Computed values

1. tetragonal BiOBr (P4/nmm): r2SCAN+rVV10 (remark: no self-trapped carrier was found) self-trapping energy of the electron polaron 0.00 eV
2. caesium tungstate (Cs2WO4) (Pnma, #62): DFT-r2SCAN self-trapping energy of the electron polaron 1.06 eV, electron polaron level below the CBM 2.68 eV, depth of the small electron polaron state localised on tungsten 2.68 eV